DFT results

| crystal | space group | system | functional | result |
|---|---|---|---|---|
| In1 Rh4 Sn1 Zn2 | P4/mmm | - | r²SCAN | L* 78; CIE 1976 a* coordinate -3; CIE 1976 b* coordinate 6; C*ab 7 |
| Cs1 In5 S8 | C2/m | - | r²SCAN | elastic constant C46 -2.9 GPa |
| BaAgPSb (76.7% Sb) | P6_3/mmc | random solid solution | r2SCAN+rVV10 | ⟨dNN(Ag–P)⟩ 2.60 Å; ⟨dNN(Ag–Sb)⟩ 2.80 Å |
| ordered Sr0.5Ca0.5PtZn | P-3m1 | - | r²SCAN | bulk modulus K 68 GPa |